First-principles data

barium monosilicide in Cmcm by HSE06 + spin-orbit coupling => undoped conductivity over relaxation time (300 K) 62 ×10¹⁸ per Ω m s, undoped conductivity over relaxation time (600 K) 64 ×10¹⁸ per Ω m s, undoped conductivity over relaxation time (900 K) 69 ×10¹⁸ per Ω m s
CaBi2F12 in P-1, valence-band holes by r2SCAN + spin-orbit coupling (remark: The holes are so heavy that they may hop rather than move in bands, which the calculation assumes) => Seebeck coefficient at 600 K (doping 1e+18 per cm³) 922 μV/K, Seebeck coefficient at 600 K (doping 1e+19 per cm³) 724 μV/K, Seebeck coefficient at 600 K (doping 1e+20 per cm³) 525 μV/K, Seebeck coefficient at 600 K (doping 1e+21 per cm³) 326 μV/K
Sr2Au6Ge3 in P-62m by DFT-r2SCAN => permittivity at 633 nm (ε1) -5.1, permittivity at 633 nm (ε2) 16
Hf12In3Bi in P4/mmm by DFT-r2SCAN => nearest neighbours (Hf–In) 3.10 Å, nearest neighbours (Hf–Hf) 3.11 Å, nearest neighbours (Hf–Bi) 3.12 Å
chromium heminitride in P4_2/mnm by DFT-HSE06 => theoretical band gap 0.00 eV; vs lab value: Cr2N (P-31m): band gap = 0 eV (metallic, no gap)
spinel cadmium selenochromite by revTPSS => spin moment of Cr 2.84 μB
ordered SrPdAuSi0.5Ge1.5 in C2 by DFT-PBEsol => bulk modulus 89 GPa
Sc6OsSb2 in P-62m by DFT-r2SCAN => net magnetic moment 0.00 μB/atom
ordered CdTe0.5Se0.5 in P-4m2, V_Cd defect by r2SCAN+rVV10 with HSE06 band edges (remark: further charges may be stable) => zero phonon line (hole capture at charge -1) 0.69 eV, relaxation energy (hole capture at charge -1) 0.17 eV, mean phonon energy (hole capture at charge -1) 4 meV, lower bound on the Huang Rhys factor (hole capture at charge -1) 40.5, classical barrier to nonradiative capture (hole capture at charge -1) 0.39 eV, emission peak if radiative (hole capture at charge -1) 0.52 eV
Ti6CuTe2 in P-62m by r2SCAN+SOC => density of states within about 0.4 eV of the Fermi level 0.759 states/eV per atom
epsilon-VO(PO4) in Cc by DFT-r2SCAN => electronic permittivity 4.25, ionic permittivity 7.92, refractive index 2.06, birefringence 0.163, reflectance below the gap 0.120, electronic polarisability 10.2 Å³ per formula unit
cubic BaZrO3 in Pm-3m, F on O's site by r2SCAN with HSE06 band edges (remark: further charges may be stable) => transition level above valence band (+1/0) 4.69 eV, transition level below conduction band (+1/0) 0.00 eV